Ca2NiPt4Sb3 (P-4m2) was studied in DFT (r2SCAN), where its 3d-projected electron count per Ni site in the occupied bands equals 8.8, its occupied Ni 3d band centre relative to EF equals -1.74 eV, its 5d-projected electron count per Pt site in the occupied bands equals 9.2, its occupied Pt 5d band centre relative to EF equals -3.68 eV, its 5s-projected electron count per Sb site in the occupied bands equals 1.6 and its occupied Sb 5s band centre relative to EF equals -10.40 eV.
Within r2SCAN+rVV10, Ag4GaTe5 (I4/m) is found to have a 4d-projected electron count per Ag site in the occupied bands of 9.8, an occupied Ag 4d band centre relative to EF of -4.57 eV, a 4s-projected electron count per Ga site in the occupied bands of 1.3, an occupied Ga 4s band centre relative to EF of -6.43 eV, a 4p-projected electron count per Ga site in the occupied bands of 1.9 and a 5s-projected electron count per Te site in the occupied bands of 1.8.
LaY2Pd (P4/mmm) was studied in DFT (r2SCAN), where its 4d-projected electron count per Pd site in the occupied bands equals 9.3 and its occupied Pd 4d band centre relative to EF equals -3.36 eV.
K2Np3O8(TeO3)2 (P-1) was studied in r2SCAN+U, where its 5s-projected electron count per Te site in the occupied bands equals 1.3, its mean energy of the filled tellurium 5s states measured from the valence band edge equals -8.07 eV, its 5p-projected electron count per Te site in the occupied bands equals 1.9, its mean energy of the filled tellurium 5p states measured from the valence band edge equals -4.12 eV, its 2p-projected electron count per O site in the occupied bands equals 4.6 and its mean energy of the filled oxygen 2p states measured from the valence band edge equals -2.45 eV.
AmP2O7 (Pca21) was studied in DFT (r2SCAN), where its 2p-projected electron count per O site in the occupied bands equals 4.9 and its mean energy of the filled oxygen 2p states measured from the valence band edge equals -3.09 eV.
Within DFT (r2SCAN), FrSc5S8 (C2/m) is found to have a 3d-projected electron count per Sc site in the occupied bands of 1.6, a 3p-projected electron count per S site in the occupied bands of 4.8 and a mean energy of the filled sulfur 3p states measured from the valence band edge of -2.00 eV.
Within DFT (r2SCAN), half-Heusler GdNiBi is found to have a 6s-projected electron count per Bi site in the occupied bands of 1.6, a mean energy of the filled bismuth 6s states measured from the valence band edge of -11.33 eV, a 6p-projected electron count per Bi site in the occupied bands of 3.6 and a mean energy of the filled bismuth 6p states measured from the valence band edge of -3.05 eV.
Rb2VO(P2O7) (Pnma) was studied in r2SCAN+U, where its 2p-projected electron count per O site in the occupied bands equals 5.0 and its mean energy of the filled oxygen 2p states measured from the valence band edge equals -3.97 eV.